DFT results

GaAs(100) (F4̄3m) on top of AlGaAs₂(001) (P4̄m2) [zincblende (100)], coincidence cell 4; r²SCAN+rVV10 with dielectric-dependent hybrid r²SCAN band edges (remark: not checked against measurements); valence offset (film less substrate) 0.28 eV; conduction offset (film less substrate) -0.23 eV [experiment: the interface of GaAs with Ga0.5Al0.5As: valence band offset = 210 meV (GaAs's edge is the higher, deduced from modulation-doped p-channel heterojunction)]
Bi₂SiO₅(110) (Cmc2₁) on top of SrTiO₃(110) (Pm3̄m); r²SCAN+rVV10 with HSE06 band edges; valence offset (film less substrate) 0.0690 eV
ZnSe(110) (F4̄3m) on top of AlGaAs₂(112) (P4̄m2) [zincblende (110)], coincidence cell 2; r²SCAN+rVV10 with HSE06 band edges (remark: not checked against measurements); valence offset (film less substrate) -0.74 eV; conduction offset (film less substrate) -0.15 eV
SrSiO₃(111̄) (C2/c) on top of As₂Se₃(010) (P2₁/c); r²SCAN+rVV10 with HSE06 band edges; valence offset (film less substrate) -2.67 eV; conduction offset (film less substrate) 1.83 eV
I4/mmm Ba2HfS4(001) on P-421m BaTe3(001); r²SCAN+rVV10 with HSE06 band edges; valence offset (film less substrate) -0.13 eV; conduction offset (film less substrate) 0.12 eV
La₂Hf₂O₇(110) (Fd3̄m) on top of BiAlO₃(112̄0) (R3c); r²SCAN+rVV10 with HSE06 band edges; valence offset (film less substrate) 0.01 eV
HfS₂(0001) (P3̄m1) on top of Na₂S(111) (Fm3̄m); r²SCAN+rVV10 with HSE06 band edges; valence offset (film less substrate) -0.53 eV; conduction offset (film less substrate) -2.27 eV
Cu₃VS₄(110) (P4̄3m) on top of CuGaS₂(110) (I4̄2d); r²SCAN+rVV10 with HSE06 band edges; valence offset (film less substrate) 0.318 eV; conduction offset (film less substrate) 0.136 eV
Te₂SO₇(110) (Pmn2₁) on top of PbO(100) (Pbcm); r²SCAN+rVV10 with HSE06 band edges; valence offset (film less substrate) -2.15 eV; conduction offset (film less substrate) -0.22 eV
P21/m HfSe3(001) on Fd-3m Si(110); r²SCAN+rVV10 with HSE06 band edges; valence offset (film less substrate) -0.22 eV; conduction offset (film less substrate) -0.51 eV
PtO₂(010) (Pnnm) on top of SnO₂(110) (P4₂/mnm), coincidence cell 2; r²SCAN+rVV10 with HSE06 band edges; valence offset (film less substrate) 0.985 eV; conduction offset (film less substrate) 0.246 eV
Na₃Sb(101̄0) (P6₃/mmc) on top of Cu₂ZnGeS₄(103) (I4̄2m); r²SCAN+rVV10 with HSE06 band edges; valence offset (film less substrate) 0.687 eV; conduction offset (film less substrate) -0.0869 eV
PbO(100) (Pbcm) on top of SnO₂(101) (P4₂/mnm); r²SCAN+rVV10 with HSE06 band edges; valence offset (film less substrate) 2.38 eV; conduction offset (film less substrate) 2.42 eV
BiFeO₃(112̄0) (R3c) on top of LaInO₃(100) (Pnma); r²SCAN+rVV10 with HSE06 band edges; valence offset (film less substrate) 0.61 eV; conduction offset (film less substrate) -0.36 eV
R-3m CsICl2(12-32) on F-43m InP(110); r²SCAN+rVV10 with HSE06 band edges; valence offset (film less substrate) -1.30 eV; conduction offset (film less substrate) 0.525 eV
BiNbO₄(010) (Pnna) on top of PbZrO₃(011) (Pbam); r²SCAN+rVV10 with HSE06 band edges; valence offset (film less substrate) -0.59 eV
CdSnP₂(100) (I4̄2d) on top of MgGeP₂(001) (I4̄2d); r²SCAN+rVV10 with HSE06 band edges (remark: not checked against measurements); valence offset (film less substrate) 0.30 eV; conduction offset (film less substrate) -0.59 eV
F-43m ZnS(110) on C2/c SnNb2O6(100); r²SCAN+rVV10 with HSE06 band edges; valence offset (film less substrate) 0.24 eV; conduction offset (film less substrate) 1.16 eV
LaOF(101) (P4/nmm) on top of AgAlSe₂(101) (I4̄2d), coincidence cell 2; r²SCAN+rVV10 with HSE06 band edges; valence offset (film less substrate) -1.59 eV; conduction offset (film less substrate) 2.49 eV
F-43m CdTe(110) on I41/amd YVO4(100); r²SCAN+rVV10 with HSE06 band edges; valence offset (film less substrate) 3.23 eV; conduction offset (film less substrate) 0.0721 eV
I-42d MgGeP2(110) on I-42d AgAlS2(110), fit 3; r²SCAN+rVV10 with HSE06 band edges (remark: this method missed its lab check); valence offset (film less substrate) 1.02 eV; conduction offset (film less substrate) -0.09 eV
CaMg₂Sb₂(0001) (P3̄m1) on top of SrH₂(100) (Pnma); r²SCAN+rVV10 with HSE06 band edges; valence offset (film less substrate) 1.98 eV; conduction offset (film less substrate) -1.06 eV
Ca₂SiO₄(100) (Pnma) on top of BaTiO₃(110) (P4mm); r²SCAN+rVV10 with HSE06 band edges; valence offset (film less substrate) 0.0854 eV; conduction offset (film less substrate) 2.73 eV
P63/mmc MoTe2(0001) on P21/m V2O5(001); r²SCAN+rVV10 with HSE06 band edges; valence offset (film less substrate) 2.15 eV; conduction offset (film less substrate) 0.53 eV